DFT results

SmCoSi (space group P4/nmm) by PBEsol+SOC -> density of states within about 0.2 eV of the Fermi energy 3.191 states/eV per atom, maximum local spin moment 5.436 μ_B, largest absolute orbital contribution to an atom's magnetic moment 1.702 μ_B
TaMo3Ni2 (space group Fmm2) by HSE06 -> density of states within about 0.2 eV of the Fermi energy 0.593 states/eV per atom, Voigt–Reuss–Hill shear modulus 122.4 GPa, aggregate Young's modulus Y (VRH) 317.0 GPa, ν (Hill average) 0.295, longitudinal sound speed in the polycrystalline material 6.062 km/s, polycrystalline transverse sound velocity 3.269 km/s
TaW3C2N2 (space group P3m1, #156) by MS0 -> density of states within about 0.2 eV of the Fermi energy 0.305 states/eV per atom
NiIn2 (space group Fm-3m, #225), +2% (001) biaxial strain, out-of-plane dimension fixed by PBEsol -> density of states within about 0.2 eV of the Fermi energy 0.458 states/eV per atom, average electron speed at the Fermi level 9.423 10⁵ m/s, E_strained − E_unstrained 9.947 meV/atom, mean in-plane stress (negative in compression) 3.877 GPa
BaLa3 (space group P4/mmm, #123) by BEEF-vdW -> density of states within about 0.2 eV of the Fermi energy 1.637 states/eV per atom, average electron speed at the Fermi level 2.660 10⁵ m/s, Voigt–Reuss–Hill shear modulus 11.17 GPa, aggregate Young's modulus Y (VRH) 28.15 GPa, c11 43.22 GPa, c12 1.41 GPa
Ni3Pt2Ga (space group Cmmm, #65), in the Ni3Cu2Ga lattice by LDA -> density of states within about 0.2 eV of the Fermi energy 0.903 states/eV per atom
MgAuZn2 (space group P4/mmm, #123) by HISS -> density of states within about 0.2 eV of the Fermi energy 0.258 states/eV per atom, average electron speed at the Fermi level 13.07 10⁵ m/s
Pd5GeP (space group P4/mmm, #123), in the Pd5SnP lattice by vdW-DF3-opt2 -> density of states within about 0.2 eV of the Fermi energy 0.479 states/eV per atom
MoTaS2Se2 (space group P-6m2, #187) by rVV10 -> density of states within about 0.2 eV of the Fermi energy 0.522 states/eV per atom, Voigt–Reuss–Hill shear modulus 28.22 GPa, aggregate Young's modulus Y (VRH) 71.78 GPa, c11 171.7 GPa, c12 49.37 GPa, c13 13.14 GPa
W3Ta (space group P4/mmm, #123) by HSE06 -> density of states within about 0.2 eV of the Fermi energy 0.282 states/eV per atom, average electron speed at the Fermi level 9.039 10⁵ m/s
TaVGa (space group Imma, #74), under biaxial strain of +1% in the (100) plane by LDA (VWN) -> density of states within about 0.2 eV of the Fermi energy 0.766 states/eV per atom
VCu (space group Pm-3m, #221), in the VRu lattice by AM05+SOC -> density of states within about 0.2 eV of the Fermi energy 1.155 states/eV per atom